r2SCAN meta-GGA gives wurtzite GaAs in P63mc a percent a-axis strain at 1% volumetric strain of 0.34 and a percent expansion of the c axis for 1% volume expansion of 0.32.
r²SCAN+U gives SrVO3 in I4/mcm, No. 140 a percent a-axis strain at 1% volumetric strain of 0.30 and a percent expansion of the c axis for 1% volume expansion of 0.41.
r2SCAN meta-GGA gives NbCoP in Pnma, No. 62 a percent a-axis strain at 1% volumetric strain of 0.33, a Δb/b (%) per 1% ΔV/V of 0.31 and a percent expansion of the c axis for 1% volume expansion of 0.35.
r2SCAN meta-GGA predicts that ErPt2Si2 in P4/nmm, No. 129 has a percent a-axis strain at 1% volumetric strain of 0.44 and a percent expansion of the c axis for 1% volume expansion of 0.12.